Q: What does r2SCAN give for HfZrNb2N4 (Cmmm)?
A: The cell volume is 180.4 Å³ and the number of formula units Z is 2.

Q: What does r2SCAN give for BaPb2P2 (R-3m)?
A: The volume of the conventional unit cell (hexagonal axes, Z = 3) is 461.7 Å³.